Calculated properties

Within MACE-MPA-0+D3(BJ) (machine-learned potential), NbNO (C2/m) is found to have a volume of the unit cell of 334.6 Å³, a number of atoms in the cell of 24 and a volume per atom of 13.94 Å³.